Simulation summary

PET-OMAD-S (machine-learned potential) gives beta-CuI (P6_3mc) a cell volume (4 atoms) of 105.7 Å³ and a volume per atom of 26.42 Å³.
r²SCAN predicts that Sr2Cu2In2Se5S (Cm) has a unit-cell volume of 562.9 Å³ and a number of formula units Z of 2.
r²SCAN gives Ga2Ti2V2N3 (P-3m1) a conventional cell volume (9 atoms) of 101.4 Å³.
GGA-PBE predicts that Ge2Si3 (C2/m) has a volume of the unit cell (20 atoms) of 432.8 Å³ and a volume per atom of 21.64 Å³.
MACE-MPA-0 (machine-learned potential) predicts that CaPb2 (R-3m) has a conventional cell volume (hexagonal axes, Z = 3) of 316.5 Å³ and a volume per atom of 35.17 Å³.
B3LYP predicts that CsCl-type CsI (Pm-3m) has a volume of the unit cell (2 atoms) of 108.3 Å³.
vdW-DF3-opt2 predicts that CaZn3Se3Te (R3m) has a unit cell volume (hexagonal axes, 24 atoms) of 647.6 Å³ and a volume per atom of 26.98 Å³.
SevenNet-l3i5 (machine-learned potential) predicts that VS (Pnma) has a unit cell volume (8 atoms) of 108.9 Å³ and a volume per atom of 13.61 Å³.
r²SCAN predicts that LaBiAl2O6 (Imm2) has a volume of the unit cell of 220.0 Å³ and a number of formula units Z of 2.
mBEEF gives MoIr3Si5 (P3m1) a unit-cell volume (9 atoms) of 138.7 Å³.
r²SCAN gives ScCu3P2 (P-3m1) a cell volume V (6 atoms) of 83.31 Å³.
r2SCAN+D3(BJ)-ATM predicts that BaC2 (C2/m) has a conventional cell volume of 277.9 Å³, a number of atoms in the cell of 12 and a volume per atom of 23.16 Å³.
MACE-MPA-0 (machine-learned potential) predicts that V2Fe (Cmcm) has a cell volume V (Z = 4) of 149.0 Å³ and a volume per atom of 12.42 Å³.
GFN1-xTB (tight binding) gives NbMoS4 (P-6m2) a volume of the unit cell of 102.2 Å³, a number of formula units Z of 1 and a volume per atom of 17.04 Å³.
r²SCAN gives MgTi2ZnAl4 (Pmmm) a conventional cell volume (8 atoms) of 126.9 Å³.
PET-OMat-S (machine-learned potential) predicts that PdNiGe (P3m1) has a volume of the conventional unit cell of 84.42 Å³ and a number of formula units Z of 2.
r²SCAN predicts that YCuTe2 (P3m1) has a unit-cell volume (Z = 1) of 112.8 Å³ and a volume per atom of 28.20 Å³.
Stillinger-Weber (force field) gives ordered Cd0.625Zn0.375S (Cm) a unit cell volume of 730.5 Å³, a number of atoms in the cell of 32 and a volume per atom of 22.83 Å³.
GGA-PBEsol gives CsAg2Bi (Pmmn) a unit cell volume of 265.6 Å³ and a number of atoms in the cell of 8.
r²SCAN predicts that K2WCl6 (Fm-3m) has a volume of the unit cell of 940.7 Å³, a number of formula units Z of 4 and a volume per atom of 26.13 Å³.
r²SCAN predicts that Ba7Th(BO3)6 (R-3) has a cell volume V (hexagonal axes) of 1503 Å³, a number of formula units Z of 3 and a volume per atom of 15.66 Å³.
HSEsol predicts that CdTe has a cell volume V of 271.8 Å³ and a number of atoms in the cell of 8.
MACE-MPA-0 (machine-learned potential) predicts that TaMnRh6 (P4/mmm) has a unit cell volume of 116.5 Å³ and a number of formula units Z of 1.
GGA-PBEsol gives IrRhZnAl (P-43m) a unit-cell volume (16 atoms) of 211.5 Å³.